Simulation summary

At the PET-OMat-S (machine-learned potential) level, SnRu (P6_3/mmc) shows a lowest optical phonon at the zone centre (negative if imaginary) of 124.4 cm⁻¹.